First-principles data

Task: estimate the r2SCAN+D3(BJ) result for rhombohedral ScIn2Se4 (R-3m, #166).
Answer: cell volume V (hexagonal axes) 575.9 Å³ and number of formula units Z 3

Q: What does r2SCAN meta-GGA give for hexagonal Ni6PtSb (P-6m2, #187)?
A: The conventional cell volume is 97.60 Å³, the number of formula units Z is 1 and the volume per atom is 12.20 Å³.

Task: estimate the DFT (PBE) result for monoclinic ordered Hf0.25Zr0.75O2 (C2/c, #15).
Answer: unit cell volume (48 atoms) 550.5 Å³ and volume per atom 11.47 Å³

Task: estimate the DFT (PBEsol) result for rhombohedral CaAl2SnO6 (R3, #146).
Answer: unit cell volume (hexagonal axes) 309.0 Å³ and number of atoms in the cell 30

Task: estimate the r2SCAN+U result for trigonal TlCeMo2O8 (P-3m1, #164).
Answer: volume of the conventional unit cell (12 atoms) 247.0 Å³ and volume per atom 20.58 Å³

Q: What does DFT (PBE) give for tetragonal BST50 (I4mm, #107)?
A: The conventional cell volume is 256.4 Å³ and the number of atoms in the cell is 20.

Task: estimate the revTPSS result for trigonal LaYAl2O6 (P-3m1, #164).
Answer: cell volume 127.2 Å³ and number of atoms in the cell 10

Q: What does DFT (PBEsol) give for Y4O3 (Fmmm) (remark: doubtful: it relaxed to a cell whose proportions differ from the given one's by over 8%)?
A: The volume of the conventional unit cell (Z = 4) is 443.9 Å³.

Q: What does HSE06 hybrid DFT give for cubic Sb4SiS8 (F-43m, #216)?
A: The unit cell volume (52 atoms) is 1339 Å³.

Task: estimate the DFT (PBE) result for tetragonal TbRu2Ge2 (I4/mmm, #139).
Answer: unit cell volume (10 atoms) 180.0 Å³ and volume per atom 18.00 Å³

Q: What does r2SCAN meta-GGA give for cubic YbNiH3 (Pm-3m, #221)?
A: The conventional cell volume (5 atoms) is 42.40 Å³.

Q: What does r2SCAN+U give for orthorhombic YCrNbO6 (Pna21, #33)?
A: The conventional cell volume is 412.6 Å³, the number of formula units Z is 4 and the volume per atom is 11.46 Å³.

Q: What does r2SCAN meta-GGA give for orthorhombic InAl3AsPSb2 (Pmm2, #25)?
A: The volume of the conventional unit cell is 213.3 Å³ and the number of formula units Z is 1.

Q: What does r2SCAN meta-GGA give for NaYTc2O6 (P21/m)?
A: The conventional cell volume is 228.6 Å³ and the number of atoms in the cell is 20.

Task: estimate the DFT-LDA result for CuPt-ordered InGaAs2 (R3m).
Answer: unit cell volume (hexagonal axes, 12 atoms) 299.0 Å³

Q: What does r2SCAN meta-GGA give for tetragonal U2RhC2 (I4/mmm, #139)?
A: The unit cell volume is 152.1 Å³ and the number of formula units Z is 2.

Task: estimate the DFT (PBEsol) result for tetragonal Cs2TlGaCl6 (P4/mmm, #123).
Answer: unit cell volume 301.6 Å³ and number of atoms in the cell 10

Task: estimate the DFT (PBEsol) result for tetragonal ScAu5 (P4/mmm, #123).
Answer: unit-cell volume 105.5 Å³ and number of atoms in the cell 6

Q: What does r2SCAN meta-GGA give for trigonal gadolinium oxyselenide (P-3m1, #164)?
A: The cell volume is 90.20 Å³ and the number of atoms in the cell is 5.

Task: estimate the DFT (PBEsol) result for Co5Pd (P-3m1).
Answer: unit-cell volume (Z = 1) 67.35 Å³

Q: What does PET-OMAD-S (machine-learned potential) give for cubic magnesium stannide?
A: The unit cell volume (Z = 4) is 305.9 Å³.

Q: What does PBE+D3(BJ) give for hexagonal TaSSe (P63mc, #186)?
A: The conventional cell volume is 121.1 Å³ and the number of atoms in the cell is 6.

Q: What does r2SCAN meta-GGA give for cubic ScHf3C4 (Pm-3m, #221)?
A: The unit cell volume (Z = 1) is 99.92 Å³.

Task: estimate the r2SCAN meta-GGA result for monoclinic LaW2AsO9 (C2/c, #15).
Answer: conventional cell volume 1767 Å³, number of formula units Z 8 and volume per atom 16.99 Å³

Q: What does r2SCAN+rVV10 give for HfTiSe4 (P-3m1)?
A: The unit cell volume is 142.1 Å³ and the number of atoms in the cell is 6.

Q: What does r2SCAN meta-GGA give for rhombohedral Li11Mg2N5 (R3m, #160)?
A: The cell volume V (hexagonal axes, Z = 3) is 496.3 Å³ and the volume per atom is 9.190 Å³.

Task: estimate the DFT (PBEsol) result for monoclinic SrBa2PbTe4 (P2/m, #10).
Answer: unit cell volume 306.2 Å³ and number of formula units Z 1

Q: What does r2SCAN meta-GGA give for monoclinic KTl2InF4 (Pm, #6)?
A: The cell volume is 169.5 Å³, the number of atoms in the cell is 8 and the volume per atom is 21.18 Å³.

Q: What does r2SCAN meta-GGA give for monoclinic CoAlB (C2/m, #12)?
A: The volume of the conventional unit cell is 235.0 Å³, the number of formula units Z is 8 and the volume per atom is 9.790 Å³.

Q: What does PBE+D3(BJ) give for rhombohedral In4TeSeS2 (R3m, #160)?
A: The conventional cell volume (hexagonal axes) is 694.1 Å³ and the number of formula units Z is 3.

Q: What does DFT (PBEsol) give for triclinic Ta3NbO10 (P1, #1)?
A: The conventional cell volume is 167.9 Å³ and the number of formula units Z is 1.

Task: estimate the DFT (PBE) result for orthorhombic TiBrCl (Imma, #74).
Answer: cell volume V 543.1 Å³, number of atoms in the cell 24 and volume per atom 22.63 Å³